Calculated properties

CaZr(AsO$_4$)$_2$ in I$\bar{4}$m2, #119
functional: DFT-r2SCAN
isochoric specific heat at 298 K: 0.530 J/(g K)

rubidium magnesium sulfide (Rb$_6$MgS$_4$) in P6$_3$mc, #186
functional: r2SCAN+rVV10
isochoric specific heat at 298 K: 0.395 J/(g K)

C$_{10}$H$_{18}$N$_2$O$_6$Zn$_2$ in P2$_1$/c, #14
functional: r2SCAN+rVV10
isochoric specific heat at 298 K: 0.873 J/(g K)

barium indium gallium selenide (Ba$_2$InGaSe$_5$) in Cmc2$_1$, #36
functional: r2SCAN+rVV10
isochoric specific heat at 298 K: 0.254 J/(g K)

KNaSmNbO$_5$ in P4/nmm, #129
functional: DFT-r2SCAN
isochoric specific heat at 298 K: 0.469 J/(g K)

potassium cadmium bromide (K$_4$CdBr$_6$) in R$\bar{3}$c, #167
functional: r2SCAN+rVV10
isochoric specific heat at 298 K: 0.360 J/(g K)

XeF4 in P21/c
functional: r2SCAN+rVV10
isochoric specific heat at 298 K: 0.517 J/(g K)

Na$_2$PtTeO$_6$ in P$\bar{3}$1c, #163
functional: DFT-r2SCAN
isochoric specific heat at 298 K: 0.404 J/(g K)

MgNi4O8 in R-3m
functional: r2SCAN+U
isochoric specific heat at 298 K: 0.572 J/(g K)

barium strontium titanium oxide (BaSr$_2$TiO$_5$) in Immm, #71
functional: DFT-r2SCAN
isochoric specific heat at 298 K: 0.429 J/(g K)

monoclinic PrAl3(BO3)4
functional: DFT-r2SCAN
isochoric specific heat at 298 K: 0.640 J/(g K)

barium copper scandium sulfide (BaCuScS$_3$) in Cmcm, #63
functional: DFT-r2SCAN
isochoric specific heat at 298 K: 0.405 J/(g K)

SrAgTeF in P4/nmm
functional: DFT-r2SCAN
isochoric specific heat at 298 K: 0.280 J/(g K)

LuCuS2 in P3m1
functional: DFT-r2SCAN
isochoric specific heat at 298 K: 0.304 J/(g K)

manganese thorium telluride (MnThTe$_3$) in Cmcm, #63
functional: r2SCAN+rVV10
isochoric specific heat at 298 K: 0.182 J/(g K)

Ba2AuN in R-3m
functional: r2SCAN+rVV10
isochoric specific heat at 298 K: 0.197 J/(g K)